Compound; Symmetry; Case; Method; Remark; Static permittivity
Pb3CdSe4; C2/m; -2.25% biaxial strain in the (010) plane; r2SCAN; doubtful; 114.8
BaAuF6; P-1; -; r2SCAN and HSE06; -; 8.2